First-principles data

SiOI2 (space group P21) by GGA-PBE => cell volume (Z = 2) 344.3 Å³
TaSrO3F (space group Cmc21) by r²SCAN => unit-cell volume 334.6 Å³, number of formula units Z 4
CsP (cesium phosphide) (space group P212121) by r2SCAN+rVV10 => volume of the conventional unit cell (16 atoms) 544.6 Å³
intermetallic CaAg5 (space group F-43m) by mBEEF => volume of the conventional unit cell 484.1 Å³, number of formula units Z 4, volume per atom 20.17 Å³
intermetallic CrRuPd6 (space group P4/mmm) by HSE (remark: doubtful) => cell volume V 119.7 Å³, number of formula units Z 1
tin(IV) oxide (space group P42/nmc) by SCAN => unit-cell volume (Z = 2) 67.46 Å³, volume per atom 11.24 Å³
Rb3CuCl5 (rubidium copper chloride) (space group P-1) by r2SCAN+rVV10 => cell volume V 493.4 Å³, number of atoms in the cell 18, volume per atom 27.41 Å³
monoclinic Sn5Cu6 by r2SCAN+rVV10 => unit cell volume (44 atoms) 765.6 Å³
intermetallic Hf2Pd (space group I4/mmm) by r²SCAN => volume of the conventional unit cell 115.0 Å³, number of atoms in the cell 6
TiTaHfCo6Si6 (space group Fmm2) by GGA-PBEsol => conventional cell volume 756.3 Å³, number of formula units Z 4, volume per atom 12.61 Å³
Pb2SnS2Te (space group P3m1) by r²SCAN => conventional cell volume (6 atoms) 170.5 Å³, volume per atom 28.42 Å³
intermetallic RuCu (space group P-6m2) by r²SCAN => cell volume (Z = 1) 25.70 Å³